DFT results

According to PBEsol, wurtzite GaAs has a volume of the unit cell (Z = 2) of 90.77 Å³.

At the PBEsol level, CuY3Mg3Ge2 (P-62m, #189) shows a volume of the conventional unit cell (Z = 1) of 188.3 Å³.

According to PBE, CrK2S2 (Ibam, #72) has a volume of the unit cell of 534.6 Å³ and a number of atoms in the cell of 20.

According to r2SCAN+rVV10, HgBiO2Br (P21/m, #11) has a cell volume V of 204.3 Å³, a number of formula units Z of 2 and a volume per atom of 20.43 Å³.

According to PET-MAD-S 1.6+D3(BJ) (machine-learned potential), HgCdS2 (P-4m2, #115) has a unit-cell volume of 101.5 Å³ and a number of atoms in the cell of 4.

According to HSE06, BaMoAsO6 (P312) has a volume of the conventional unit cell (Z = 1) of 129.8 Å³ and a volume per atom of 14.42 Å³.

According to LDA, CaInF6 (Fm-3m) has a conventional cell volume of 610.9 Å³ and a number of atoms in the cell of 32.

At the LDA level, GaIn3Te4 (I-42m, #121) shows a unit cell volume of 454.0 Å³ and a number of atoms in the cell of 16.

According to BEEF-vdW, L12 Fe3Pt (Pm-3m) has a unit-cell volume of 52.84 Å³ and a number of atoms in the cell of 4.

At the PET-OMAD-S (machine-learned potential) level, CuYS2 (P3m1, #156) shows a volume of the conventional unit cell (4 atoms) of 77.79 Å³.

According to PET-OMat-S (machine-learned potential), Ni2Ru5Ge4 (P3m1, #156) has a volume of the unit cell (11 atoms) of 156.4 Å³.

At the r2SCAN+SOC level, AgV2 (Fmmm, #69) shows a unit cell volume of 175.6 Å³, a number of formula units Z of 4 and a volume per atom of 14.63 Å³.

At the r2SCAN level, CeSrN2 (I41/amd, #141) shows a unit cell volume (16 atoms) of 276.2 Å³ and a volume per atom of 17.26 Å³.

According to MS2, AlGaN2 (P4/mmm) has a unit-cell volume of 35.86 Å³ and a number of formula units Z of 1.

At the MACE-MPA-0 (machine-learned potential) level, CsCl-type AlRh shows a cell volume V (2 atoms) of 27.03 Å³.

At the r2SCAN level, K2ZrB2O6 (R-3m, #166) shows a volume of the conventional unit cell (hexagonal axes) of 424.1 Å³ and a number of atoms in the cell of 33.